orthorhombic AlTaBr8 [Cmcm]
functional: r2SCAN+rVV10
total magnetic moment per atom: 0.0 μB/atom